Computed values

| crystal | space group | functional | result |
|---|---|---|---|
| manganese tellurite (MnTeO3) | Pnma, no. 62 | r2SCAN+U | elastic constant (C11) 155 GPa; elastic constant (C12) 50.8 GPa; elastic constant (C13) 58.8 GPa; elastic constant (C22) 118 GPa; elastic constant (C23) 69.7 GPa; elastic constant (C33) 148 GPa |
| K2ReI6 | P21/c | r2SCAN+rVV10 | elastic constant (C44) 9.5 GPa; elastic constant (C55) 8.5 GPa; elastic constant (C66) 4.5 GPa; elastic constant (C15) 1.2 GPa; elastic constant (C25) 0.6 GPa; elastic constant (C35) -1.4 GPa |
| Sr3Ca2Si2N6 | C2/c, no. 15 | r²SCAN | elastic constant (C11) 189 GPa; elastic constant (C12) 76.0 GPa; elastic constant (C13) 50.5 GPa; elastic constant (C22) 122 GPa; elastic constant (C23) 68.7 GPa; elastic constant (C33) 183 GPa |
| Ni2InSn | Pmm2, no. 25 | r²SCAN | elastic constant (C11) 218 GPa; elastic constant (C12) 66.6 GPa; elastic constant (C13) 67.0 GPa; elastic constant (C22) 199 GPa; elastic constant (C23) 113 GPa; elastic constant (C33) 198 GPa |
| CuAuSeS3 | P2_1/m, no. 11 | r²SCAN | elastic constant (C11) 36.2 GPa; elastic constant (C12) 28.9 GPa; elastic constant (C13) 33.8 GPa; elastic constant (C22) 104 GPa; elastic constant (C23) 25.4 GPa; elastic constant (C33) 147 GPa |
| TiSnSe2 | R-3m, no. 166 | r²SCAN | elastic constant (C11) 85.6 GPa; elastic constant (C13) 23.2 GPa; elastic constant (C33) 138 GPa; elastic constant (C44) 7.6 GPa |
| SrLa5Ag6 | Cmmm | r²SCAN | elastic constant (C44) 21.7 GPa; elastic constant (C55) 22.0 GPa; elastic constant (C66) 14.3 GPa |
| LaPt2GeSb | P2_1/m, no. 11 | r²SCAN | elastic constant (C11) 181 GPa; elastic constant (C12) 84.1 GPa; elastic constant (C13) 107 GPa; elastic constant (C22) 192 GPa; elastic constant (C23) 97.7 GPa; elastic constant (C33) 188 GPa |
| magnesium tungstate (MgWO4) | P2/c, no. 13 | r²SCAN | elastic constant (C11) 215 GPa; elastic constant (C12) 125 GPa; elastic constant (C13) 104 GPa; elastic constant (C22) 218 GPa; elastic constant (C23) 105 GPa; elastic constant (C33) 141 GPa |
| Ba2Pd2Sn | C2/c, no. 15 | r²SCAN | elastic constant (C44) 16.3 GPa; elastic constant (C55) 22.2 GPa; elastic constant (C66) 18.9 GPa; elastic constant (C15) -3.6 GPa; elastic constant (C25) 2.5 GPa; elastic constant (C35) -2.5 GPa |
| TaNb6Rh | Amm2 | r²SCAN | elastic constant (C44) 82.2 GPa; elastic constant (C55) 64.1 GPa; elastic constant (C66) 61.9 GPa |
| LaMg3In2 | C2/m, no. 12 | r²SCAN | elastic constant (C11) 91.7 GPa; elastic constant (C12) 31.7 GPa; elastic constant (C13) 18.0 GPa; elastic constant (C22) 97.0 GPa; elastic constant (C23) 23.6 GPa; elastic constant (C33) 89.5 GPa |
| Nd5As4O12Cl3 | P2/c | r²SCAN | elastic constant (C11) 114 GPa; elastic constant (C12) 58.9 GPa; elastic constant (C13) 47.5 GPa; elastic constant (C22) 159 GPa; elastic constant (C23) 46.4 GPa; elastic constant (C33) 129 GPa |
| Sr8AgZn2 | C2/m, no. 12 | r²SCAN | elastic constant (C11) 23.2 GPa; elastic constant (C12) 12.1 GPa; elastic constant (C13) 13.0 GPa; elastic constant (C22) 27.2 GPa; elastic constant (C23) 13.1 GPa; elastic constant (C33) 28.0 GPa |
| Ti6C3N2 | C2/m, no. 12 | r²SCAN | elastic constant (C11) 449 GPa; elastic constant (C12) 115 GPa; elastic constant (C13) 114 GPa; elastic constant (C22) 456 GPa; elastic constant (C23) 115 GPa; elastic constant (C33) 457 GPa |
| Mn24Co5 | P1, no. 1 | r²SCAN | elastic constant (C24) -1.9 GPa; elastic constant (C25) 0.7 GPa; elastic constant (C26) 17.1 GPa; elastic constant (C34) 0.8 GPa; elastic constant (C35) -1.8 GPa; elastic constant (C36) -18.2 GPa |